| formula | symmetry | method | largest local moment [μB] | saturation magnetisation μ_0M_s [T] | unsigned degree of spin polarisation at EF [%] | FM stabilisation energy against the most favourable competing order [meV per magnetic atom] |
|---|---|---|---|---|---|---|
| UNiSbN | P4/nmm | r2SCAN+rVV10 | 1.41 | 0.00 | 0.0 | -16 |